Within BLYP, calcite-type CdCO₃ is found to have a unit cell volume (hexagonal axes, Z = 6) of 371.4 Å³.
Within HSE06 hybrid DFT, Cs2SnBi2 in P42/mcm is found to have a volume of the conventional unit cell (Z = 2) of 511.1 Å³.
Within TM, SiSn in Amm2 is found to have a cell volume (16 atoms) of 424.2 Å³.
Within LAK, BaSiN₂ in I-42d is found to have a volume of the unit cell (16 atoms) of 234.6 Å³.
Within HISS, Hg₃ZnS₃Te in Pm is found to have a unit cell volume (8 atoms) of 208.1 Å³.
GeBiSbTe₄ in I-4m2 was studied in DFT (PBE), where its unit-cell volume equals 469.2 Å³ and its number of formula units Z equals 2.
Li₂MnTeO₆ in R-3 was studied in DFT (PBEsol), where its volume of the unit cell (hexagonal axes) equals 622.2 Å³, its number of atoms in the cell equals 60 and its volume per atom equals 10.37 Å³.
Within DFT (PBEsol), InAl₄BAs₆ in P3m1 is found to have a unit cell volume of 266.1 Å³ and a number of atoms in the cell of 12.
BaCa₂SiO₅ in P-42m was studied in MACE-MPA-0 (machine-learned potential), where its unit-cell volume (9 atoms) equals 142.0 Å³.
NbSn₃Se₈ in P3m1 was studied in r2SCAN+rVV10, where its cell volume V equals 305.8 Å³ and its number of formula units Z equals 1.
MoPtS₄ in P-6m2 was studied in rVV10, where its unit cell volume equals 116.0 Å³ and its number of atoms in the cell equals 6.
KBiHf₂O₆ in Pmm2 was studied in MACE-MPA-0 (machine-learned potential), where its volume of the unit cell (10 atoms) equals 145.1 Å³.
LaCo6Ni6B6 in R-3m was studied in DFT (PBE), where its unit-cell volume (hexagonal axes, Z = 3) equals 577.4 Å³.
HHgOF in Pnma was studied in DFT (PBEsol), where its unit cell volume equals 209.5 Å³, its number of formula units Z equals 4 and its volume per atom equals 13.09 Å³.
Ta₂₄W₇Ga in Fm-3m was studied in r2SCAN meta-GGA, where its unit cell volume (128 atoms) equals 2220 Å³.
Within r2SCAN+rVV10, Ge₄Te₃Se in R-3m is found to have a volume of the conventional unit cell (hexagonal axes) of 1314 Å³ and a number of formula units Z of 6.
Zn₃PAs in Cmme was studied in PET-MAD-S 1.6 (machine-learned potential), where its cell volume (Z = 4) equals 379.4 Å³.
Within r2SCAN meta-GGA, Fe in P2/m is found to have a cell volume of 443.3 Å³ and a number of atoms in the cell of 37.
BaTiAs₂O₈ in P-3 was studied in SevenNet-l3i5 (machine-learned potential), where its cell volume (Z = 1) equals 182.6 Å³.
Al₄BNAs₄ in R3m was studied in mBEEF, where its cell volume V (hexagonal axes, 30 atoms) equals 546.8 Å³ and its volume per atom equals 18.23 Å³.
Cd₄Ga₆O₁₂S in I-43m was studied in SevenNet-l3i5+D3(BJ) (machine-learned potential), where its cell volume V equals 753.6 Å³ and its number of atoms in the cell equals 46.
Within HSE06+D3(BJ), Hf₂SnSe₄Te₂ in C2/m is found to have a cell volume of 468.9 Å³ and a number of atoms in the cell of 18.
Within r2SCAN+rVV10, ThB₄ in P4/mbm is found to have a cell volume V (20 atoms) of 216.2 Å³.
PbMg₅Se₆ in C2/m was studied in r2SCAN meta-GGA, where its cell volume (24 atoms) equals 529.3 Å³.